First-principles data

| crystal | symmetry | theory | bulk modulus [GPa] |
|---|---|---|---|
| PbAs2O6 | P-31m, no. 162 | r²SCAN | 130 |